First-principles data

r2SCAN+U run on SrLaMnO4 (Cmcm, No. 63) finished: O 2p electron count per atom (filled states) = 5.0, normalized first moment of the occupied O 2p projected density of states about E_F = -3.66 eV
r2SCAN run on Y3Ni3Ge (C2/m, No. 12) finished: Ge 4p electron count per atom (filled states) = 3.2, normalized first moment of the occupied Ge 4p projected density of states about E_F = -3.05 eV
r2SCAN run on Ba2GdPaO6 (C2/m, No. 12) finished: Ba 5p electron count per atom (filled states) = 5.9, band center ε_5p − E_VBM of occupied Ba states = -11.07 eV, Gd 5d electron count per atom (filled states) = 1.3, band center ε_5d − E_VBM of occupied Gd states = -2.37 eV, Gd 4f electron count per atom (filled states) = 7.1, band center ε_4f − E_VBM of occupied Gd states = -2.09 eV
r2SCAN+rVV10 run on Ca2SeAt2 (R-3m, No. 166) finished: Se 4p electron count per atom (filled states) = 5.4, band center ε_4p − E_VBM of occupied Se states = -1.90 eV, At 6p electron count per atom (filled states) = 5.6, band center ε_6p − E_VBM of occupied At states = -1.39 eV
r2SCAN run on Lu2SiO5 (P21/c) finished: Lu 5d electron count per atom (filled states) = 1.2, band center ε_5d − E_VBM of occupied Lu states = -2.88 eV, Lu 4f electron count per atom (filled states) = 14, band center ε_4f − E_VBM of occupied Lu states = -1.65 eV, Si 3p electron count per atom (filled states) = 0.9, band center ε_3p − E_VBM of occupied Si states = -4.05 eV
r2SCAN run on Sr3RhO6 (R-3, No. 148) finished: Rh 4d electron count per atom (filled states) = 6.4, band center ε_4d − E_VBM of occupied Rh states = -4.62 eV, O 2p electron count per atom (filled states) = 5.0, band center ε_2p − E_VBM of occupied O states = -1.70 eV
r2SCAN+rVV10 run on NaPb2ScCl8 (P2/m) finished: Pb 6s electron count per atom (filled states) = 2.0, band center ε_6s − E_VBM of occupied Pb states = -5.91 eV, Pb 6p electron count per atom (filled states) = 1.2, Sc 3d electron count per atom (filled states) = 1.5, Cl 3p electron count per atom (filled states) = 5.5, band center ε_3p − E_VBM of occupied Cl states = -1.92 eV
r2SCAN+U run on VP4O12 (C2/m, No. 12) finished: V 3d electron count per atom (filled states) = 2.9, band center ε_3d − E_VBM of occupied V states = -3.55 eV, P 3p electron count per atom (filled states) = 1.1, band center ε_3p − E_VBM of occupied P states = -6.13 eV, O 2p electron count per atom (filled states) = 4.9, band center ε_2p − E_VBM of occupied O states = -3.77 eV
r2SCAN run on Ti6Sn2Si (P-62m, No. 189) finished: Ti 3d electron count per atom (filled states) = 3.0, normalized first moment of the occupied Ti 3d projected density of states about E_F = -1.29 eV, Sn 5s electron count per atom (filled states) = 1.4, normalized first moment of the occupied Sn 5s projected density of states about E_F = -7.96 eV, Sn 5p electron count per atom (filled states) = 3.2, normalized first moment of the occupied Sn 5p projected density of states about E_F = -2.74 eV
r2SCAN run on CaIr2Al3 (Cmcm) finished: Ir 5d electron count per atom (filled states) = 8.3, normalized first moment of the occupied Ir 5d projected density of states about E_F = -3.09 eV, Al 3p electron count per atom (filled states) = 2.3, normalized first moment of the occupied Al 3p projected density of states about E_F = -3.57 eV
r2SCAN+rVV10 run on RbBiSiS4 (P2_1/c, No. 14) finished: Rb 4p electron count per atom (filled states) = 6.0, band center ε_4p − E_VBM of occupied Rb states = -9.94 eV, Bi 6s electron count per atom (filled states) = 2.0, band center ε_6s − E_VBM of occupied Bi states = -9.49 eV, Bi 6p electron count per atom (filled states) = 2.1, Si 3p electron count per atom (filled states) = 2.2
r2SCAN run on PrCuSi (P63/mmc) finished: Pr 5d electron count per atom (filled states) = 2.1, normalized first moment of the occupied Pr 5d projected density of states about E_F = -2.37 eV, Cu 3d electron count per atom (filled states) = 9.7, normalized first moment of the occupied Cu 3d projected density of states about E_F = -3.35 eV, Si 3p electron count per atom (filled states) = 3.3, normalized first moment of the occupied Si 3p projected density of states about E_F = -2.20 eV
r2SCAN run on Ti2RhAu (P4/mmm, No. 123) finished: Ti 3d electron count per atom (filled states) = 2.8, normalized first moment of the occupied Ti 3d projected density of states about E_F = -2.00 eV, Rh 4d electron count per atom (filled states) = 8.3, normalized first moment of the occupied Rh 4d projected density of states about E_F = -3.32 eV, Au 5d electron count per atom (filled states) = 9.6, normalized first moment of the occupied Au 5d projected density of states about E_F = -5.35 eV
r2SCAN run on Zr4CoPdAs2 (Pm, No. 6) finished: As 4s electron count per atom (filled states) = 1.5, normalized first moment of the occupied As 4s projected density of states about E_F = -11.99 eV, As 4p electron count per atom (filled states) = 3.8, normalized first moment of the occupied As 4p projected density of states about E_F = -4.06 eV
r2SCAN+U run on TlFe2SnO6 (P1) finished: Sn 5s electron count per atom (filled states) = 0.7, normalized first moment of the occupied Sn 5s projected density of states about E_F = -7.91 eV, Sn 5p electron count per atom (filled states) = 0.9, normalized first moment of the occupied Sn 5p projected density of states about E_F = -5.49 eV, O 2p electron count per atom (filled states) = 5.1, normalized first moment of the occupied O 2p projected density of states about E_F = -4.14 eV
r2SCAN run on BaPdF6 (R-3, No. 148) finished: Ba 5p electron count per atom (filled states) = 6.0, band center ε_5p − E_VBM of occupied Ba states = -9.62 eV, Pd 4d electron count per atom (filled states) = 7.5, band center ε_4d − E_VBM of occupied Pd states = -3.27 eV, F 2p electron count per atom (filled states) = 5.6, band center ε_2p − E_VBM of occupied F states = -2.52 eV
r2SCAN run on Pd7P2Te (I4/mmm, No. 139) finished: Pd 4d electron count per atom (filled states) = 9.2, normalized first moment of the occupied Pd 4d projected density of states about E_F = -3.41 eV, P 3p electron count per atom (filled states) = 3.5, normalized first moment of the occupied P 3p projected density of states about E_F = -5.57 eV, Te 5s electron count per atom (filled states) = 1.8, normalized first moment of the occupied Te 5s projected density of states about E_F = -12.11 eV
r2SCAN+rVV10 run on Ba2Zr6PCl17 (I4/m, No. 87) finished: Ba 5p electron count per atom (filled states) = 5.8, band center ε_5p − E_VBM of occupied Ba states = -15.09 eV, Zr 4d electron count per atom (filled states) = 2.7, band center ε_4d − E_VBM of occupied Zr states = -4.46 eV, P 3p electron count per atom (filled states) = 3.4, band center ε_3p − E_VBM of occupied P states = -5.62 eV
r2SCAN run on CoScTe (F-43m, No. 216) finished: Co 3d electron count per atom (filled states) = 8.2, band center ε_3d − E_VBM of occupied Co states = -1.20 eV, Sc 3d electron count per atom (filled states) = 2.1, band center ε_3d − E_VBM of occupied Sc states = -2.05 eV, Te 5s electron count per atom (filled states) = 1.6, band center ε_5s − E_VBM of occupied Te states = -12.75 eV
r2SCAN run on Zr6RuTe2 (P-62m, No. 189) finished: Te 5p electron count per atom (filled states) = 4.2, normalized first moment of the occupied Te 5p projected density of states about E_F = -5.12 eV
r2SCAN run on TiNb2O7 (Cm, No. 8) finished: Ti 3d electron count per atom (filled states) = 1.9, band center ε_3d − E_VBM of occupied Ti states = -3.06 eV, Nb 4d electron count per atom (filled states) = 2.5, band center ε_4d − E_VBM of occupied Nb states = -3.74 eV, O 2p electron count per atom (filled states) = 4.8, band center ε_2p − E_VBM of occupied O states = -2.41 eV
r2SCAN run on La2Ir3PdGe4 (P-4m2, No. 115) finished: La 5d electron count per atom (filled states) = 2.1, normalized first moment of the occupied La 5d projected density of states about E_F = -2.80 eV, La 4f electron count per atom (filled states) = 0.2, normalized first moment of the occupied La 4f projected density of states about E_F = -1.97 eV, Ir 5d electron count per atom (filled states) = 8.1, normalized first moment of the occupied Ir 5d projected density of states about E_F = -2.87 eV
r2SCAN run on ScTiAs (I4/mmm, No. 139) finished: Sc 3d electron count per atom (filled states) = 2.0, normalized first moment of the occupied Sc 3d projected density of states about E_F = -1.82 eV, Ti 3d electron count per atom (filled states) = 3.0, normalized first moment of the occupied Ti 3d projected density of states about E_F = -1.55 eV, As 4s electron count per atom (filled states) = 1.5, normalized first moment of the occupied As 4s projected density of states about E_F = -11.72 eV
r2SCAN run on CaIrP (Pmc21) finished: Ir 5d electron count per atom (filled states) = 8.2, normalized first moment of the occupied Ir 5d projected density of states about E_F = -2.88 eV, P 3p electron count per atom (filled states) = 3.9, normalized first moment of the occupied P 3p projected density of states about E_F = -4.08 eV